Calculated properties

With r²SCAN+rVV10 with HSE06 band edges, we obtain for Te vacancy in Cu2MgSnTe4 (I-4) (in the growth that favours it most) (remark: further charges may be stable) a defect formation energy at the valence band maximum (q = 0) of 1.71 eV.
Calculations on Si on La's site in amorphous La2O3 (mean over sites, Fermi level at the valence band's top, against Si and double hcp La) with r2SCAN meta-GGA (remark: the same calculation in HSE06 failed its lab check; a learned potential made the glass) yield a ΔEf (charge state +1) of -1.50 eV, a ΔEf (charge state 0) of 1.74 eV and a ΔEf (charge state -1) of 5.18 eV.
With r2SCAN meta-GGA, we obtain for PrCdTl (P63/mmc) (remark: 4f moments left out) a volume scaling exponent of the magnetic moment of -2.70 and a bulk modulus of 55.3 GPa.
With vdW-DF2, we obtain for SrCdOTe (P63mc) a ΔEf of -1.7 eV/atom.